Computed values

[DFT-r2SCAN] Hf₄C₂BiSb (P6̄m2): energy above hull = 45 meV/atom, cohesive energy = 6.43 eV/atom, states at Fermi level = 0.39 per eV per atom, unenhanced Sommerfeld coefficient = 7.44 mJ/(mol K²), density = 12.51 g/cm³, formation energy with spin-orbit coupling = -0.739 eV/atom